Computed values

orthorhombic Ti4GeC2 [Cmcm, No. 63] by PBEsol+DMFT at 600 K with a fixed double counting -> share of the density of states projected onto magnetic ions at the poorer gap edge in dynamical mean-field theory (0 if there is no gap or a wide band sets it) 0.00 %, electronic heat capacity coefficient by DMFT 8.75 mJ/(mol K²)
orthorhombic Hf3Ni2Si3 [Cmcm, No. 63] by PBEsol+DMFT at 600 K with a fixed double counting -> share of the density of states projected onto magnetic ions at the poorer gap edge in dynamical mean-field theory (0 if there is no gap or a wide band sets it) 0.00 %, electronic heat capacity coefficient by DMFT 8.16 mJ/(mol K²)
hexagonal Hf3Ir2In3 [P-62m, No. 189] by r2SCAN+DMFT at 600 K with a fixed double counting -> share of the density of states projected onto magnetic ions at the poorer gap edge in dynamical mean-field theory (0 if there is no gap or a wide band sets it) 0.00 %, electronic heat capacity coefficient by DMFT 6.4 mJ/(mol K²)
NbV5C3 [C2/m] by r2SCAN+DMFT at 600 K with a fixed double counting -> share of the density of states projected onto magnetic ions at the poorer gap edge in dynamical mean-field theory (0 if there is no gap or a wide band sets it) 0.00 %, electronic heat capacity coefficient by DMFT 16.2 mJ/(mol K²)
orthorhombic ScTi2N [Cmmm, No. 65] by r2SCAN+DMFT at 600 K with a fixed double counting -> share of the density of states projected onto magnetic ions at the poorer gap edge in dynamical mean-field theory (0 if there is no gap or a wide band sets it) 0.00 %, electronic heat capacity coefficient by DMFT 9.36 mJ/(mol K²)
rhombohedral HfTi3C4 [R-3m, No. 166], double counting: fixed, bands: pbesol, kelvin: 600 by PBEsol+DMFT at 600 K with a fixed double counting -> share of the density of states projected onto magnetic ions at the poorer gap edge in dynamical mean-field theory (0 if there is no gap or a wide band sets it) 0.00 %, electronic heat capacity coefficient by DMFT 2.80 mJ/(mol K²)
Ti3Sb [I4/mcm] by PBEsol+DMFT at 600 K with a fixed double counting -> share of the density of states projected onto magnetic ions at the poorer gap edge in dynamical mean-field theory (0 if there is no gap or a wide band sets it) 0.00 %, electronic heat capacity coefficient by DMFT 15.00 mJ/(mol K²)
orthorhombic GdCoAl4 [Pmma, No. 51] by r2SCAN+DMFT at 600 K with a fixed double counting -> share of the density of states projected onto magnetic ions at the poorer gap edge in dynamical mean-field theory (0 if there is no gap or a wide band sets it) 0.00 %, electronic heat capacity coefficient by DMFT 4.56 mJ/(mol K²)
tetragonal NbMn6Al6Si8 [I4mm, No. 107] by PBEsol+DMFT at 600 K with a fixed double counting -> share of the density of states projected onto magnetic ions at the poorer gap edge in dynamical mean-field theory (0 if there is no gap or a wide band sets it) 0.00 %, electronic heat capacity coefficient by DMFT 32 mJ/(mol K²)
trigonal Ti3NbIn2N2 [P3m1, No. 156], double counting: fixed, bands: pbesol, kelvin: 600 by PBEsol+DMFT at 600 K with a fixed double counting -> share of the density of states projected onto magnetic ions at the poorer gap edge in dynamical mean-field theory (0 if there is no gap or a wide band sets it) 0.00 %, electronic heat capacity coefficient by DMFT 13.12 mJ/(mol K²)
monoclinic Ca2Pt2Ge [C2/c, No. 15] by r2SCAN+DMFT at 600 K with a fixed double counting -> share of the density of states projected onto magnetic ions at the poorer gap edge in dynamical mean-field theory (0 if there is no gap or a wide band sets it) 0.00 %, electronic heat capacity coefficient by DMFT 4.80 mJ/(mol K²)
orthorhombic Zr3Co3GaSi2 [Pnma, No. 62] by PBEsol+DMFT at 600 K with a fixed double counting -> share of the density of states projected onto magnetic ions at the poorer gap edge in dynamical mean-field theory (0 if there is no gap or a wide band sets it) 0.00 %, electronic heat capacity coefficient by DMFT 19.8 mJ/(mol K²)
hexagonal ZrMn2Be3 [P6/mmm, No. 191], double counting: fixed, bands: r2scan, kelvin: 600 by r2SCAN+DMFT at 600 K with a fixed double counting -> share of the density of states projected onto magnetic ions at the poorer gap edge in dynamical mean-field theory (0 if there is no gap or a wide band sets it) 0.00 %, electronic heat capacity coefficient by DMFT 33.6 mJ/(mol K²)
tetragonal ErNbSi [I4/mmm, No. 139], double counting: fixed, bands: r2scan, kelvin: 600 by r2SCAN+DMFT at 600 K with a fixed double counting (remark: 4f levels left out) -> share of the density of states projected onto magnetic ions at the poorer gap edge in dynamical mean-field theory (0 if there is no gap or a wide band sets it) 0.00 %, electronic heat capacity coefficient by DMFT 9.15 mJ/(mol K²)
V6ZnIn [P4/mmm], double counting: fixed, bands: pbesol, kelvin: 600 by PBEsol+DMFT at 600 K with a fixed double counting -> share of the density of states projected onto magnetic ions at the poorer gap edge in dynamical mean-field theory (0 if there is no gap or a wide band sets it) 0.00 %, electronic heat capacity coefficient by DMFT 20.0 mJ/(mol K²)
cubic NbVMn4 [F-43m, No. 216], double counting: fixed, bands: r2scan, kelvin: 600 by r2SCAN+DMFT at 600 K with a fixed double counting -> share of the density of states projected onto magnetic ions at the poorer gap edge in dynamical mean-field theory (0 if there is no gap or a wide band sets it) 0.00 %, electronic heat capacity coefficient by DMFT 44.4 mJ/(mol K²)
hexagonal Zr3Co3GaGe2 [P-62m, No. 189], double counting: fixed, bands: pbesol, kelvin: 600 by PBEsol+DMFT at 600 K with a fixed double counting -> share of the density of states projected onto magnetic ions at the poorer gap edge in dynamical mean-field theory (0 if there is no gap or a wide band sets it) 0.00 %, electronic heat capacity coefficient by DMFT 46.8 mJ/(mol K²)
trigonal Co2Al2Si [P-3m1, No. 164], double counting: fixed, bands: pbesol, kelvin: 600 by PBEsol+DMFT at 600 K with a fixed double counting -> share of the density of states projected onto magnetic ions at the poorer gap edge in dynamical mean-field theory (0 if there is no gap or a wide band sets it) 0.00 %, electronic heat capacity coefficient by DMFT 9.0 mJ/(mol K²)
tetragonal TiV2Ge [P42/mmc, No. 131], double counting: fixed, bands: pbesol, kelvin: 600 by PBEsol+DMFT at 600 K with a fixed double counting -> share of the density of states projected onto magnetic ions at the poorer gap edge in dynamical mean-field theory (0 if there is no gap or a wide band sets it) 0.00 %, electronic heat capacity coefficient by DMFT 26.0 mJ/(mol K²)
orthorhombic Sr3Ni4Zn4 [Immm, No. 71], double counting: fixed, bands: pbesol, kelvin: 600 by PBEsol+DMFT at 600 K with a fixed double counting -> share of the density of states projected onto magnetic ions at the poorer gap edge in dynamical mean-field theory (0 if there is no gap or a wide band sets it) 0.00 %, electronic heat capacity coefficient by DMFT 16.1 mJ/(mol K²)
orthorhombic Ti4Ta2Ge5 [Ibam, No. 72] by PBEsol+DMFT at 600 K with a fixed double counting -> share of the density of states projected onto magnetic ions at the poorer gap edge in dynamical mean-field theory (0 if there is no gap or a wide band sets it) 0.00 %, electronic heat capacity coefficient by DMFT 18.3 mJ/(mol K²)
tetragonal Ni8Ir [I4/mmm, No. 139] by PBEsol+DMFT at 600 K with a fixed double counting -> share of the density of states projected onto magnetic ions at the poorer gap edge in dynamical mean-field theory (0 if there is no gap or a wide band sets it) 0.00 %, electronic heat capacity coefficient by DMFT 99.9 mJ/(mol K²)
cubic Ti8Fe16AlSi7 [Fm-3m, No. 225], double counting: fixed, bands: pbesol, kelvin: 600 by PBEsol+DMFT at 600 K with a fixed double counting -> share of the density of states projected onto magnetic ions at the poorer gap edge in dynamical mean-field theory (0 if there is no gap or a wide band sets it) 0.00 %, electronic heat capacity coefficient by DMFT 35 mJ/(mol K²)
La2Co3NiB4 [C222], double counting: fixed, bands: r2scan, kelvin: 600 by r2SCAN+DMFT at 600 K with a fixed double counting -> share of the density of states projected onto magnetic ions at the poorer gap edge in dynamical mean-field theory (0 if there is no gap or a wide band sets it) 0.00 %, electronic heat capacity coefficient by DMFT 9 mJ/(mol K²)
trigonal Co2Si3 [P-3m1, No. 164], double counting: fixed, bands: r2scan, kelvin: 600 by r2SCAN+DMFT at 600 K with a fixed double counting -> share of the density of states projected onto magnetic ions at the poorer gap edge in dynamical mean-field theory (0 if there is no gap or a wide band sets it) 0.00 %, electronic heat capacity coefficient by DMFT 4.0 mJ/(mol K²)
hexagonal TiTe [P63/mmc, No. 194], double counting: fixed, bands: r2scan, kelvin: 600 by r2SCAN+DMFT at 600 K with a fixed double counting -> share of the density of states projected onto magnetic ions at the poorer gap edge in dynamical mean-field theory (0 if there is no gap or a wide band sets it) 0.00 %, electronic heat capacity coefficient by DMFT 14.6 mJ/(mol K²)
cubic Sc4MgMn [F-43m, No. 216], double counting: fixed, bands: r2scan, kelvin: 600 by r2SCAN+DMFT at 600 K with a fixed double counting -> share of the density of states projected onto magnetic ions at the poorer gap edge in dynamical mean-field theory (0 if there is no gap or a wide band sets it) 0.00 %, electronic heat capacity coefficient by DMFT 18 mJ/(mol K²)
tetragonal Fe6AlGe [P4/mmm, No. 123] by PBEsol+DMFT at 600 K with a fixed double counting -> share of the density of states projected onto magnetic ions at the poorer gap edge in dynamical mean-field theory (0 if there is no gap or a wide band sets it) 0.00 %, electronic heat capacity coefficient by DMFT 251.2 mJ/(mol K²)
Mg4Fe9Cu2Cd3Al10 [Pmmm], double counting: fixed, bands: pbesol, kelvin: 600 by PBEsol+DMFT at 600 K with a fixed double counting -> share of the density of states projected onto magnetic ions at the poorer gap edge in dynamical mean-field theory (0 if there is no gap or a wide band sets it) 0.00 %, electronic heat capacity coefficient by DMFT 176 mJ/(mol K²)
orthorhombic YNiSn3 [Pbcm, No. 57] by r2SCAN+DMFT at 600 K with a fixed double counting -> share of the density of states projected onto magnetic ions at the poorer gap edge in dynamical mean-field theory (0 if there is no gap or a wide band sets it) 0.00 %, electronic heat capacity coefficient by DMFT 5.25 mJ/(mol K²)
NiPdSi2 [P21/m] by PBEsol+DMFT at 600 K with a fixed double counting -> share of the density of states projected onto magnetic ions at the poorer gap edge in dynamical mean-field theory (0 if there is no gap or a wide band sets it) 0.00 %, electronic heat capacity coefficient by DMFT 3.32 mJ/(mol K²)
LuNi5 [P6/mmm] by r2SCAN+DMFT at 600 K with a fixed double counting -> share of the density of states projected onto magnetic ions at the poorer gap edge in dynamical mean-field theory (0 if there is no gap or a wide band sets it) 0.00 %, electronic heat capacity coefficient by DMFT 30.12 mJ/(mol K²)